{"compound": "Sc6InBi2S3", "space_group": "C2/m", "method": "vdW-DF3-opt2", "unit-cell volume [Å³]": 506.8, "number of atoms in the cell": 24}
{"compound": "Cr2O3", "space_group": "R-3c", "method": "r2SCAN+rVV10", "unit-cell volume (hexagonal axes, 30 atoms) [Å³]": 286.5}
{"compound": "Cu3Se2", "space_group": "Cmcm", "method": "PET-OMat-S (machine-learned potential)", "unit-cell volume [Å³]": 321.1, "number of formula units Z": 4}
{"compound": "Tl3Sb", "space_group": "Fm-3m", "method": "r2SCAN meta-GGA", "unit-cell volume (Z = 4) [Å³]": 491.0}
{"compound": "PbClI", "space_group": "P-1", "method": "DFT-LDA", "unit-cell volume [Å³]": 196.6, "number of formula units Z": 2, "volume per atom [Å³]": 32.77}
{"compound": "ScSn2N3", "space_group": "P-3m1", "method": "r2SCAN meta-GGA", "unit-cell volume (6 atoms) [Å³]": 79.40}
{"compound": "Cr2AgS4", "space_group": "C2/m", "method": "GGA-PBEsol", "unit-cell volume (Z = 2) [Å³]": 242.9, "volume per atom [Å³]": 17.35}
{"compound": "FeCo5", "space_group": "Cmmm", "method": "revTPSS", "unit-cell volume [Å³]": 127.1, "number of atoms in the cell": 12}
{"compound": "IrSn2", "space_group": "Fm-3m", "method": "r2SCAN meta-GGA", "unit-cell volume (12 atoms) [Å³]": 258.1}
{"compound": "Cu2HgSnS2TeSe", "space_group": "Cm", "method": "MACE-MPA-0 (machine-learned potential)", "unit-cell volume [Å³]": 400.4, "number of formula units Z": 2}
{"compound": "Mg6Al6As8S15", "space_group": "P2/m", "method": "r2SCAN+rVV10", "unit-cell volume (70 atoms) [Å³]": 1486}
{"compound": "Sr2TeSeV4O16", "space_group": "C2/m", "method": "MACE-MPA-0+D3(BJ) (machine-learned potential)", "unit-cell volume (Z = 2) [Å³]": 737.5, "volume per atom [Å³]": 15.36}
{"compound": "ZrMoN2", "space_group": "P-3m1", "method": "WC", "unit-cell volume (4 atoms) [Å³]": 43.84, "volume per atom [Å³]": 10.96}
{"compound": "SnGe5", "space_group": "P3m1", "method": "GFN1-xTB (tight binding)", "unit-cell volume (6 atoms) [Å³]": 153.5}
{"compound": "Pt2Si3", "space_group": "P63/mmc", "method": "r2SCAN meta-GGA", "unit-cell volume [Å³]": 159.0, "number of formula units Z": 2, "volume per atom [Å³]": 15.90}
{"compound": "Ga3NSb2", "space_group": "I-4m2", "method": "GGA-PBEsol", "unit-cell volume [Å³]": 260.5, "number of atoms in the cell": 12, "volume per atom [Å³]": 21.71}
{"compound": "Sb2TiScO6", "space_group": "Pmm2", "method": "GGA-PBEsol", "unit-cell volume [Å³]": 133.6, "number of formula units Z": 1, "volume per atom [Å³]": 13.36}
{"compound": "layered LiCoO2", "space_group": "R-3m", "method": "PET-OMAD-S (machine-learned potential)", "unit-cell volume (hexagonal axes, Z = 3) [Å³]": 94.68}
{"compound": "Na2ClI", "space_group": "R-3m", "method": "r2SCAN meta-GGA", "unit-cell volume (hexagonal axes) [Å³]": 329.0, "number of formula units Z": 3}
{"compound": "Cs2IrCl4I2", "space_group": "I4/mmm", "method": "GGA-PBEsol", "remark": "doubtful", "unit-cell volume [Å³]": 562.1, "number of formula units Z": 2}
{"compound": "ordered CuIn0.5Ga0.5Se0.5S1.5", "space_group": "Cm", "method": "GGA-PBEsol", "unit-cell volume [Å³]": 323.4, "number of atoms in the cell": 16, "volume per atom [Å³]": 20.22}
{"compound": "Re3N", "space_group": "P-6m2", "method": "r2SCAN meta-GGA", "unit-cell volume [Å³]": 48.84, "number of formula units Z": 1}
{"compound": "MnAl3", "space_group": "P-6m2", "method": "r2SCAN meta-GGA", "unit-cell volume (Z = 7) [Å³]": 418.6, "volume per atom [Å³]": 14.95}
{"compound": "Mn2Pd5Zn", "space_group": "Pbam", "method": "r2SCAN meta-GGA", "unit-cell volume (16 atoms) [Å³]": 233.8, "volume per atom [Å³]": 14.61}
{"compound": "γ′-Ni3Al", "space_group": "Pm-3m", "method": "DFT-LDA", "unit-cell volume (Z = 1) [Å³]": 42.16}
{"compound": "rock-salt cobalt monoxide", "method": "MACE-MPA-0 (machine-learned potential)", "remark": "not the ground state", "unit-cell volume [Å³]": 81.49, "number of formula units Z": 4}
{"compound": "ScTa2(P2O7)3", "space_group": "P21/c", "method": "r2SCAN meta-GGA", "unit-cell volume [Å³]": 825.0, "number of formula units Z": 2, "volume per atom [Å³]": 13.75}
{"compound": "Sr2Pt3LiBi4", "space_group": "P-4m2", "method": "HSE06 hybrid DFT", "unit-cell volume [Å³]": 255.9, "number of formula units Z": 1}
{"compound": "MnFe2PdNi8", "space_group": "P4mm", "method": "PET-OMat-S (machine-learned potential)", "unit-cell volume (Z = 1) [Å³]": 138.1}
{"compound": "BaIr2Sb2", "space_group": "I4/mmm", "method": "MS2", "unit-cell volume [Å³]": 242.3, "number of atoms in the cell": 10}
{"compound": "BaPbP2S6", "space_group": "P21", "method": "r2SCAN+rVV10", "unit-cell volume [Å³]": 489.8, "number of formula units Z": 2}
{"compound": "CaIn2O4 (calcium indate)", "space_group": "Fd-3m", "method": "DFT-LDA", "unit-cell volume [Å³]": 774.4, "number of formula units Z": 8, "volume per atom [Å³]": 13.83}